DFT results

BaSc2Te4 in No. 62, Sc_i defect, growth conditions giving the lowest defect formation energy by r²SCAN+rVV10 with HSE06 band edges (remark: further charges may be stable) => E_form (EF at midgap) 1.16 eV
BaTiO3 in C2221, interstitial H, in the growth that favours it most by r²SCAN with HSE06 band edges (remark: further charges may be stable) => E_form (EF at midgap) -0.13 eV
Li4TaNb3O12 in No. 146, Ti_Ta defect, growth conditions giving the lowest defect formation energy by r²SCAN with HSE06 band edges => E_form (EF at midgap) 0.47 eV
half-Heusler VRuSb, Ge_Sb defect, growth conditions giving the lowest defect formation energy by r²SCAN with HSE06 band edges => E_form (EF at midgap) 0.70 eV
CaMg2As2 in P-3m1, interstitial H, in the growth that favours it most by r²SCAN with HSE06 band edges => E_form (EF at midgap) 1.98 eV
Rb3Pr3P4S16 in P-1, N on S's site, site 2i at 0.45 0.1 0.38, in the growth that favours it most by r²SCAN+rVV10 with HSE06 band edges (remark: further charges may be stable) => E_form (EF at midgap) 1.58 eV
CNAS (Ca3Al3NbSi2O14), V_Al defect, growth conditions giving the lowest defect formation energy by r²SCAN with HSE06 band edges (remark: further charges may be stable) => E_form (EF at midgap) 3.50 eV
triclinic CaGe2O5, V_O defect, Wyckoff position 2i (0.07, 0.93, 0.25), at the chemical potential limit that most favours the defect by r²SCAN with HSE06 band edges (remark: further charges may be stable) => E_form (EF at midgap) 0.65 eV
MgIn2SnAs4 in No. 121, Al_Sn defect, growth conditions giving the lowest defect formation energy by r²SCAN+rVV10 with HSE06 band edges => E_form (EF at midgap) 0.57 eV
Ba2Si3O8 (dibarium trisilicate) in No. 14, F_O defect, 4e site at (0.23, 0.23, 0.48), most favorable growth conditions for the defect by r²SCAN with HSE06 band edges => E_form (EF at midgap) -0.03 eV
Sr4Se3S in No. 166, H_i defect, growth conditions giving the lowest defect formation energy by r²SCAN+rVV10 with HSE06 band edges => E_form (EF at midgap) 1.80 eV
Rb2PdF6 in No. 225, S_F defect, growth conditions giving the lowest defect formation energy by r²SCAN with HSE06 band edges => E_form (EF at midgap) 2.18 eV